Computed values

Sc3HfCu4 (R-3m) was studied in DFT-r2SCAN, where its plasma energy equals 4.38 eV, its Fermi velocity v$_F$ (rms) equals 4.20 ×10⁵ m/s, its product of resistivity and mean free path equals 11.4 ×10⁻¹⁶ Ω m², its minimum unscreened plasma frequency equals 4.29 eV, its Drude plasma energy (maximum over directions) equals 4.42 eV and its best-axis ρλ equals 11.2 ×10⁻¹⁶ Ω m². Within DFT-r2SCAN, LaZn3Ge (Cmcm) is found to have a plasma energy of 4.55 eV, a Fermi velocity v$_F$ (rms) of 7.23 ×10⁵ m/s, a product of resistivity and mean free path of 17.7 ×10⁻¹⁶ Ω m², a minimum unscreened plasma frequency of 4.21 eV, a Drude plasma energy (maximum over directions) of 4.73 eV and a best-axis ρλ of 15.6 ×10⁻¹⁶ Ω m². Within DFT-r2SCAN, Y$_2$Co$_3$ (Immm) is found to have a plasma energy of 2.90 eV, a Fermi velocity v$_F$ (rms) of 3.39 ×10⁵ m/s, a product of resistivity and mean free path of 22.0 ×10⁻¹⁶ Ω m², a minimum unscreened plasma frequency of 1.79 eV, a Drude plasma energy (maximum over directions) of 3.43 eV and a best-axis ρλ of 15.1 ×10⁻¹⁶ Ω m². Within r2SCAN+rVV10, LaAuSb (P3m1) is found to have a plasma energy of 3.31 eV, a Fermi velocity v$_F$ (rms) of 4.32 ×10⁵ m/s, a product of resistivity and mean free path of 20.7 ×10⁻¹⁶ Ω m², a minimum unscreened plasma frequency of 3.14 eV, a Drude plasma energy (maximum over directions) of 3.63 eV and a best-axis ρλ of 16.5 ×10⁻¹⁶ Ω m². La$_3$Ga$_3$Al$_2$ (Cmcm) was studied in DFT-r2SCAN, where its plasma energy equals 2.21 eV, its Fermi velocity v$_F$ (rms) equals 2.84 ×10⁵ m/s, its product of resistivity and mean free path equals 30.6 ×10⁻¹⁶ Ω m², its minimum unscreened plasma frequency equals 1.86 eV, its Drude plasma energy (maximum over directions) equals 2.54 eV and its best-axis ρλ equals 23.8 ×10⁻¹⁶ Ω m². La6RuIr2Br3 (C2/m) was studied in r2SCAN+rVV10, where its plasma energy equals 2.39 eV, its Fermi velocity v$_F$ (rms) equals 4.22 ×10⁵ m/s, its product of resistivity and mean free path equals 39.5 ×10⁻¹⁶ Ω m², its minimum unscreened plasma frequency equals 0.78 eV, its Drude plasma energy (maximum over directions) equals 2.97 eV and its best-axis ρλ equals 26.2 ×10⁻¹⁶ Ω m². NaTcH$_2$Cl$_8$ (C2/m) was studied in r2SCAN+rVV10, where its plasma energy equals 0.74 eV, its Fermi velocity v$_F$ (rms) equals 1.27 ×10⁵ m/s, its product of resistivity and mean free path equals 127 ×10⁻¹⁶ Ω m², its minimum unscreened plasma frequency equals 0.16 eV, its Drude plasma energy (maximum over directions) equals 1.06 eV and its best-axis ρλ equals 71.1 ×10⁻¹⁶ Ω m². Pd$_9$In$_2$Sb (P4/mmm) was studied in DFT-r2SCAN, where its plasma energy equals 3.58 eV, its Fermi velocity v$_F$ (rms) equals 3.74 ×10⁵ m/s, its product of resistivity and mean free path equals 17.3 ×10⁻¹⁶ Ω m², its minimum unscreened plasma frequency equals 3.31 eV, its Drude plasma energy (maximum over directions) equals 3.70 eV and its best-axis ρλ equals 16.8 ×10⁻¹⁶ Ω m². Within r2SCAN+rVV10, In5Sn2Bi4 (P2/m) is found to have a plasma energy of 4.88 eV, a Fermi velocity v$_F$ (rms) of 8.50 ×10⁵ m/s, a product of resistivity and mean free path of 19.6 ×10⁻¹⁶ Ω m², a minimum unscreened plasma frequency of 3.45 eV, a Drude plasma energy (maximum over directions) of 5.97 eV and a best-axis ρλ of 13.2 ×10⁻¹⁶ Ω m². Within DFT-r2SCAN, Cu$_3$Al$_2$Se$_6$ (I$\bar{4}$2d) is found to have a plasma energy of 2.18 eV, a Fermi velocity v$_F$ (rms) of 2.45 ×10⁵ m/s, a product of resistivity and mean free path of 28.5 ×10⁻¹⁶ Ω m², a minimum unscreened plasma frequency of 1.78 eV, a Drude plasma energy (maximum over directions) of 2.36 eV and a best-axis ρλ of 24.8 ×10⁻¹⁶ Ω m². Within DFT-r2SCAN, Sr2Rh4BiSb3 (P-4m2) is found to have a plasma energy of 3.60 eV, a Fermi velocity v$_F$ (rms) of 4.44 ×10⁵ m/s, a product of resistivity and mean free path of 17.8 ×10⁻¹⁶ Ω m², a minimum unscreened plasma frequency of 1.83 eV, a Drude plasma energy (maximum over directions) of 4.21 eV and a best-axis ρλ of 13.0 ×10⁻¹⁶ Ω m². Sc$_2$Ti (C2/m) was studied in DFT-r2SCAN, where its plasma energy equals 1.18 eV, its Fermi velocity v$_F$ (rms) equals 1.39 ×10⁵ m/s, its product of resistivity and mean free path equals 53.6 ×10⁻¹⁶ Ω m², its minimum unscreened plasma frequency equals 1.12 eV, its Drude plasma energy (maximum over directions) equals 1.25 eV and its best-axis ρλ equals 46.6 ×10⁻¹⁶ Ω m². CaYPd$_4$In$_2$ (P$\bar{6}$m2) was studied in DFT-r2SCAN, where its plasma energy equals 5.27 eV, its Fermi velocity v$_F$ (rms) equals 6.62 ×10⁵ m/s, its product of resistivity and mean free path equals 12.4 ×10⁻¹⁶ Ω m², its minimum unscreened plasma frequency equals 3.86 eV, its Drude plasma energy (maximum over directions) equals 5.85 eV and its best-axis ρλ equals 10.3 ×10⁻¹⁶ Ω m². Within DFT-r2SCAN, ZrTaCu$_2$Ge$_4$ (P4mm) is found to have a plasma energy of 3.37 eV, a Fermi velocity v$_F$ (rms) of 6.32 ×10⁵ m/s, a product of resistivity and mean free path of 28.4 ×10⁻¹⁶ Ω m², a minimum unscreened plasma frequency of 1.76 eV, a Drude plasma energy (maximum over directions) of 3.93 eV and a best-axis ρλ of 21.3 ×10⁻¹⁶ Ω m². Within DFT-r2SCAN, Mn$_2$Pd$_3$Pt$_3$ (Pmmm) is found to have a plasma energy of 3.75 eV, a Fermi velocity v$_F$ (rms) of 3.03 ×10⁵ m/s, a product of resistivity and mean free path of 12.7 ×10⁻¹⁶ Ω m², a minimum unscreened plasma frequency of 3.39 eV, a Drude plasma energy (maximum over directions) of 3.93 eV and a best-axis ρλ of 11.4 ×10⁻¹⁶ Ω m². La$_2$NiSi$_3$ (Fmmm) was studied in DFT-r2SCAN, where its plasma energy equals 2.66 eV, its Fermi velocity v$_F$ (rms) equals 2.83 ×10⁵ m/s, its product of resistivity and mean free path equals 21.7 ×10⁻¹⁶ Ω m², its minimum unscreened plasma frequency equals 2.58 eV, its Drude plasma energy (maximum over directions) equals 2.70 eV and its best-axis ρλ equals 19.8 ×10⁻¹⁶ Ω m². Within DFT-r2SCAN, La2Au2Ge3 (Cmcm) is found to have a plasma energy of 2.67 eV, a Fermi velocity v$_F$ (rms) of 4.97 ×10⁵ m/s, a product of resistivity and mean free path of 36.3 ×10⁻¹⁶ Ω m², a minimum unscreened plasma frequency of 2.10 eV, a Drude plasma energy (maximum over directions) of 3.25 eV and a best-axis ρλ of 25.1 ×10⁻¹⁶ Ω m². Within DFT-r2SCAN, Li$_2$ZnSn$_2$ (I4$_1$/amd) is found to have a plasma energy of 1.92 eV, a Fermi velocity v$_F$ (rms) of 5.85 ×10⁵ m/s, a product of resistivity and mean free path of 85.5 ×10⁻¹⁶ Ω m², a minimum unscreened plasma frequency of 1.83 eV, a Drude plasma energy (maximum over directions) of 1.96 eV and a best-axis ρλ of 85.4 ×10⁻¹⁶ Ω m². Within DFT-r2SCAN, Mn3Co4Sb (I4/mmm) is found to have a plasma energy of 3.01 eV, a Fermi velocity v$_F$ (rms) of 3.27 ×10⁵ m/s, a product of resistivity and mean free path of 20.7 ×10⁻¹⁶ Ω m², a minimum unscreened plasma frequency of 2.81 eV, a Drude plasma energy (maximum over directions) of 3.38 eV and a best-axis ρλ of 19.0 ×10⁻¹⁶ Ω m². Within DFT-r2SCAN, SrAu6Ge3 (R3) is found to have a plasma energy of 3.62 eV, a Fermi velocity v$_F$ (rms) of 5.03 ×10⁵ m/s, a product of resistivity and mean free path of 20.1 ×10⁻¹⁶ Ω m², a minimum unscreened plasma frequency of 3.49 eV, a Drude plasma energy (maximum over directions) of 3.86 eV and a best-axis ρλ of 18.7 ×10⁻¹⁶ Ω m². Rh$_3$Ga$_2$Al$_2$ (R$\bar{3}$m) was studied in DFT-r2SCAN, where its plasma energy equals 5.29 eV, its Fermi velocity v$_F$ (rms) equals 5.63 ×10⁵ m/s, its product of resistivity and mean free path equals 11.0 ×10⁻¹⁶ Ω m², its minimum unscreened plasma frequency equals 4.40 eV, its Drude plasma energy (maximum over directions) equals 5.69 eV and its best-axis ρλ equals 9.25 ×10⁻¹⁶ Ω m². RhPd$_2$Zn$_3$Ga$_3$ (P$\bar{6}$2m) was studied in DFT-r2SCAN, where its plasma energy equals 5.67 eV, its Fermi velocity v$_F$ (rms) equals 6.13 ×10⁵ m/s, its product of resistivity and mean free path equals 11.4 ×10⁻¹⁶ Ω m², its minimum unscreened plasma frequency equals 4.84 eV, its Drude plasma energy (maximum over directions) equals 6.05 eV and its best-axis ρλ equals 11.2 ×10⁻¹⁶ Ω m². Cu$_6$Zn$_5$Si (Cmmm) was studied in DFT-r2SCAN, where its plasma energy equals 7.65 eV, its Fermi velocity v$_F$ (rms) equals 11.8 ×10⁵ m/s, its product of resistivity and mean free path equals 10.3 ×10⁻¹⁶ Ω m², its minimum unscreened plasma frequency equals 6.99 eV, its Drude plasma energy (maximum over directions) equals 8.28 eV and its best-axis ρλ equals 8.73 ×10⁻¹⁶ Ω m². Ta$_4$W (I4/m) was studied in DFT-r2SCAN, where its plasma energy equals 6.48 eV, its Fermi velocity v$_F$ (rms) equals 5.30 ×10⁵ m/s, its product of resistivity and mean free path equals 6.47 ×10⁻¹⁶ Ω m², its minimum unscreened plasma frequency equals 5.94 eV, its Drude plasma energy (maximum over directions) equals 7.44 eV and its best-axis ρλ equals 4.81 ×10⁻¹⁶ Ω m². Within r2SCAN+rVV10, Sr$_6$Au$_2$NS (P2$_1$/c) is found to have a plasma energy of 1.72 eV, a Fermi velocity v$_F$ (rms) of 2.36 ×10⁵ m/s, a product of resistivity and mean free path of 41.7 ×10⁻¹⁶ Ω m², a minimum unscreened plasma frequency of 1.59 eV, a Drude plasma energy (maximum over directions) of 1.95 eV and a best-axis ρλ of 33.1 ×10⁻¹⁶ Ω m². Within DFT-r2SCAN, Mg$_7$Ga$_5$ (C2/m) is found to have a plasma energy of 6.25 eV, a Fermi velocity v$_F$ (rms) of 9.15 ×10⁵ m/s, a product of resistivity and mean free path of 12.4 ×10⁻¹⁶ Ω m², a minimum unscreened plasma frequency of 5.84 eV, a Drude plasma energy (maximum over directions) of 6.55 eV and a best-axis ρλ of 11.6 ×10⁻¹⁶ Ω m². Mg5AgIn2Ga2 (P4/mbm) was studied in DFT-r2SCAN, where its plasma energy equals 5.14 eV, its Fermi velocity v$_F$ (rms) equals 8.18 ×10⁵ m/s, its product of resistivity and mean free path equals 16.4 ×10⁻¹⁶ Ω m², its minimum unscreened plasma frequency equals 4.49 eV, its Drude plasma energy (maximum over directions) equals 6.23 eV and its best-axis ρλ equals 11.7 ×10⁻¹⁶ Ω m². Within DFT-r2SCAN, Sc$_2$Co$_5$GaSi$_2$ (P4/mbm) is found to have a plasma energy of 2.76 eV, a Fermi velocity v$_F$ (rms) of 3.03 ×10⁵ m/s, a product of resistivity and mean free path of 22.1 ×10⁻¹⁶ Ω m², a minimum unscreened plasma frequency of 1.16 eV, a Drude plasma energy (maximum over directions) of 4.48 eV and a best-axis ρλ of 9.14 ×10⁻¹⁶ Ω m². Zr2IrPt5 (Pbam) was studied in DFT-r2SCAN, where its plasma energy equals 3.31 eV, its Fermi velocity v$_F$ (rms) equals 4.00 ×10⁵ m/s, its product of resistivity and mean free path equals 21.6 ×10⁻¹⁶ Ω m², its minimum unscreened plasma frequency equals 3.09 eV, its Drude plasma energy (maximum over directions) equals 3.60 eV and its best-axis ρλ equals 17.6 ×10⁻¹⁶ Ω m². Within DFT-r2SCAN, CaPdBN (P4/nmm) is found to have a plasma energy of 1.65 eV, a Fermi velocity v$_F$ (rms) of 3.92 ×10⁵ m/s, a product of resistivity and mean free path of 77.3 ×10⁻¹⁶ Ω m², a minimum unscreened plasma frequency of 0.85 eV, a Drude plasma energy (maximum over directions) of 1.94 eV and a best-axis ρλ of 58.5 ×10⁻¹⁶ Ω m². ZrTi2Au (Ama2) was studied in DFT-r2SCAN, where its plasma energy equals 2.00 eV, its Fermi velocity v$_F$ (rms) equals 1.96 ×10⁵ m/s, its product of resistivity and mean free path equals 26.1 ×10⁻¹⁶ Ω m², its minimum unscreened plasma frequency equals 1.80 eV, its Drude plasma energy (maximum over directions) equals 2.15 eV and its best-axis ρλ equals 22.3 ×10⁻¹⁶ Ω m². MgAu8Al2 (C2/m) was studied in DFT-r2SCAN, where its plasma energy equals 5.84 eV, its Fermi velocity v$_F$ (rms) equals 9.93 ×10⁵ m/s, its product of resistivity and mean free path equals 15.3 ×10⁻¹⁶ Ω m², its minimum unscreened plasma frequency equals 5.30 eV, its Drude plasma energy (maximum over directions) equals 6.14 eV and its best-axis ρλ equals 14.2 ×10⁻¹⁶ Ω m².